First-principles data

## orthorhombic Co3Mg2O5 (Imm2)
r²SCAN results
unit cell volume: 230.9 Å³
number of formula units Z: 2

## C10H12Br2CuN4O2 (P-1)
rVV10 results
unit cell volume: 329.5 Å³
number of formula units Z: 1
volume per atom: 10.63 Å³